We ran HSE12s on Ti2TaMoCu2 (P4mm) and found that its unit cell volume (6 atoms) is 90.53 Å³.
We ran DFT-r2SCAN on Zr$_{2}$GeSb$_{3}$ (P$\bar{4}$m2) and found that its conventional cell volume is 136.2 Å³ and its number of formula units Z is 1.